Simulation summary

Rb2GeCl2F4 in I4/mmm | r2SCAN | conventional cell volume: 367.4 Å³ | number of atoms in the cell: 18 | volume per atom: 20.41 Å³
CsCl-type MgPd in Pm-3m | r²SCAN+rVV10 | conventional cell volume: 31.08 Å³ | number of formula units Z: 1
Ba1 Mg1 Si1 in No. 11 | r2SCAN | conventional cell volume (18 atoms): 512.5 Å³ | volume per atom: 28.47 Å³
HgPt2I6 in C2/m | r²SCAN+rVV10 | conventional cell volume: 649.8 Å³ | number of atoms in the cell: 18 | volume per atom: 36.10 Å³
Al2 Rh1 Se5 in No. 11 | r²SCAN+rVV10 | conventional cell volume (Z = 8): 1542 Å³
As2 Sb2 Ti3 Zr1 in No. 156 | r2SCAN | conventional cell volume: 159.5 Å³ | number of formula units Z: 1
Al1 Ga1 Mg1 O4 in No. 74 | PET-OMAD-S (machine-learned potential) | conventional cell volume (28 atoms): 279.7 Å³
PtAu in Pmmn | LDA | conventional cell volume: 62.88 Å³ | number of formula units Z: 2
Ni6InSb in P4/mmm | r2SCAN | conventional cell volume: 201.3 Å³ | number of formula units Z: 2 | volume per atom: 12.58 Å³
Ag1 La1 Lu4 S8 in No. 160 | r2SCAN | conventional cell volume (hexagonal axes): 1067 Å³ | number of atoms in the cell: 42
Na1 S1 in No. 216 | PET-OMat-S (machine-learned potential) | conventional cell volume (8 atoms): 258.2 Å³
Ta5AlC6 in Pmmm | PBE | conventional cell volume (12 atoms): 132.2 Å³ | volume per atom: 11.02 Å³
Li2InBS4 in I-4 | PET-OMAD-S (machine-learned potential) | conventional cell volume (16 atoms): 295.4 Å³
Ca2Rh12Si7 in P-6 | r2SCAN | conventional cell volume (Z = 1): 308.3 Å³ | volume per atom: 14.68 Å³
Cu1 Ga2 P1 S2 in No. 119 | HSE06 | conventional cell volume: 233.5 Å³ | number of atoms in the cell: 12
Ba2 F2 Mg1 O2 in No. 139 | r2SCAN | conventional cell volume: 243.9 Å³ | number of atoms in the cell: 14
O11 Sr1 V6 in No. 9 | r²SCAN+U | conventional cell volume: 763.9 Å³ | number of atoms in the cell: 72
Co1 O6 P2 in No. 15 | r²SCAN+U+rVV10 | conventional cell volume: 841.7 Å³ | number of formula units Z: 8
Ga1 La2 Sb1 Te6 in No. 8 | rVV10 | conventional cell volume: 745.7 Å³ | number of atoms in the cell: 20
Al2 N1 P1 in No. 160 | r2SCAN | conventional cell volume (hexagonal axes, 24 atoms): 361.2 Å³
As1 Bi1 O3 in No. 109 | r2SCAN | conventional cell volume (Z = 8): 687.2 Å³
NbIr in P21/m | r2SCAN | conventional cell volume: 64.28 Å³ | number of atoms in the cell: 4
Cl1 F1 Mn1 in No. 156 | r²SCAN+rVV10 | conventional cell volume (Z = 1): 50.37 Å³
B1 Fe1 Re1 in No. 62 | r2SCAN | conventional cell volume: 123.8 Å³ | number of atoms in the cell: 12